First-principles data

1. SrCaY2Se4 (P2/m): r2SCAN+rVV10 unit cell volume 203.8 Å³, number of formula units Z 1
2. KLu2FeS6 (R-3): GGA-PBEsol volume of the conventional unit cell (hexagonal axes, 30 atoms) 687.3 Å³
3. FrCs3CuBr3 (Amm2): GGA-PBEsol unit-cell volume (Z = 2) 755.4 Å³
4. KMo3S3 (P6_3/m): r²SCAN unit cell volume 300.6 Å³, number of atoms in the cell 14
5. BaCu2InSeS3 (Cm): N12 unit-cell volume (Z = 2) 358.3 Å³
6. ZrPd2Cu (I4/mmm): GGA-PBEsol conventional cell volume (8 atoms) 121.5 Å³
7. Ni8Pt2Zn (C2/m): r²SCAN unit-cell volume 257.4 Å³, number of formula units Z 2
8. RhAsS4 (C2/m): r2SCAN+rVV10 unit cell volume (12 atoms) 230.8 Å³
9. Sn2SbO6 (P42/mnm): r2SCAN+rVV10 unit cell volume (Z = 2) 225.0 Å³, volume per atom 12.50 Å³
10. CdI2Cl (C2): r²SCAN (remark: doubtful: it relaxed to a cell whose proportions differ from the given one's by over 8%) unit cell volume 656.2 Å³, number of formula units Z 4
11. rock-salt SnP (Fm-3m): revTPSS volume of the conventional unit cell (8 atoms) 169.7 Å³, volume per atom 21.21 Å³
12. Zn2Cd2SeTe3 (Amm2): HSE volume of the unit cell 487.9 Å³, number of formula units Z 2
13. MnCuZn6 (P4/mmm): r²SCAN cell volume V 108.1 Å³, number of formula units Z 1
14. K3TlMn2Cl9 (P-3m1): r2SCAN+U+rVV10 cell volume V 410.9 Å³, number of formula units Z 1
15. ScIn3N4 (P-43m): DFT-LDA volume of the conventional unit cell 119.2 Å³, number of formula units Z 1
16. Mn3GaN (Pm-3m): GGA-PBE unit-cell volume 53.81 Å³, number of formula units Z 1
17. Hf5Ge2N4 (R-3m): r²SCAN volume of the unit cell (hexagonal axes, 33 atoms) 450.1 Å³, volume per atom 13.64 Å³
18. chalcopyrite CuAlSe2 (I-42d): GGA-PBE volume of the unit cell 355.7 Å³, number of atoms in the cell 16
19. ScSbO4 (I4_1md): HSE cell volume (24 atoms) 282.7 Å³
20. TbCrSe3 (Pnma): GGA-PBE unit cell volume 430.4 Å³, number of atoms in the cell 20
21. Ta3Co8Al (C2/m): GGA-PBE cell volume 295.5 Å³, number of formula units Z 2, volume per atom 12.31 Å³
22. Li2Co3F8 (P4_332): r2SCAN+U unit-cell volume 602.2 Å³, number of formula units Z 4
23. Ca2Cd6SiGe (P4mm): GGA-PBEsol conventional cell volume 227.5 Å³, number of formula units Z 1
24. vacancy-ordered double perovskite Cs2MoCl6 (Fm-3m): MACE-MPA-0 (machine-learned potential) unit cell volume 1254 Å³, number of formula units Z 4, volume per atom 34.83 Å³
25. Sr3Mg2P4 (C2/m): r²SCAN unit-cell volume (18 atoms) 441.5 Å³
26. Cs2SICl3Br2 (Fmm2): MACE-MPA-0+D3(BJ) (machine-learned potential) unit cell volume 1236 Å³, number of atoms in the cell 36
27. MnPd8 (I4/mmm): HSEsol volume of the unit cell (Z = 2) 260.9 Å³
28. CsTaN2 (I-42d): MS-B86bl volume of the conventional unit cell (Z = 4) 353.4 Å³
29. SrCaAl2 (Amm2): r²SCAN unit cell volume 250.9 Å³, number of atoms in the cell 8
30. Ti4InC2Se (P-6m2): r2SCAN+SOC unit-cell volume (Z = 1) 113.9 Å³, volume per atom 14.24 Å³
31. CdS (C2/m): r2SCAN+rVV10 unit cell volume 619.9 Å³, number of formula units Z 12
32. LaYO3 (Pm-3m): HSE cell volume V 78.35 Å³, number of formula units Z 1, volume per atom 15.67 Å³